Computed values

1. Ba2Ag3AuZn4 (P-4m2): r2SCAN lightness in the CIE L*a*b* color space 87, a* (CIELAB colour) -4, b* value 2, colour coordinate C* (CIELAB) 5
2. BaSr2In (Immm): r2SCAN lightness in the CIE L*a*b* color space 76, a* (CIELAB colour) 1, b* value 7, colour coordinate C* (CIELAB) 8
3. SnTaS3 (Pnma): r²SCAN+rVV10 lightness in the CIE L*a*b* color space 66, a* (CIELAB colour) 3, b* value 10, colour coordinate C* (CIELAB) 10
4. TiNi6Zn (P4/mmm): r2SCAN lightness in the CIE L*a*b* color space 86, a* (CIELAB colour) -1, b* value 1, colour coordinate C* (CIELAB) 2
5. ScCu2Zn10 (Fmmm): r2SCAN lightness in the CIE L*a*b* color space 80, a* (CIELAB colour) 3, b* value -1, colour coordinate C* (CIELAB) 3
6. Cu5Au (Cmmm): r2SCAN lightness in the CIE L*a*b* color space 85, a* (CIELAB colour) 0.00, b* value 9, colour coordinate C* (CIELAB) 9
7. CeY2N3 (P-3m1): r2SCAN lightness in the CIE L*a*b* color space 56, a* (CIELAB colour) 0.00, b* value -3, colour coordinate C* (CIELAB) 3
8. YB (Cmcm): r²SCAN+rVV10 lightness in the CIE L*a*b* color space 73, a* (CIELAB colour) 0.00, b* value 9, colour coordinate C* (CIELAB) 9
9. AuBiAs2 (C2/m): r2SCAN lightness in the CIE L*a*b* color space 80, a* (CIELAB colour) -2, b* value 2, colour coordinate C* (CIELAB) 2
10. SrSc2MgAu4 (R-3m): r2SCAN lightness in the CIE L*a*b* color space 81, a* (CIELAB colour) 1, b* value 11, colour coordinate C* (CIELAB) 11
11. YSc2GaC (P4/mmm): r2SCAN lightness in the CIE L*a*b* color space 76, a* (CIELAB colour) -2, b* value -3, colour coordinate C* (CIELAB) 3
12. La2Ir (P4_2/mnm): r2SCAN lightness in the CIE L*a*b* color space 72, a* (CIELAB colour) 17, b* value 9, colour coordinate C* (CIELAB) 19
13. Ir2Cu (P-3m1): r2SCAN lightness in the CIE L*a*b* color space 87, a* (CIELAB colour) 2, b* value 2, colour coordinate C* (CIELAB) 2
14. La3Ni6Zn5 (Immm): r2SCAN lightness in the CIE L*a*b* color space 81, a* (CIELAB colour) -1, b* value 4, colour coordinate C* (CIELAB) 4
15. CaAg2GaAl (Imm2): r2SCAN lightness in the CIE L*a*b* color space 85, a* (CIELAB colour) -5, b* value 6, colour coordinate C* (CIELAB) 8
16. BaCu3Ga2 (C2/m): r2SCAN lightness in the CIE L*a*b* color space 80, a* (CIELAB colour) 1, b* value 6, colour coordinate C* (CIELAB) 6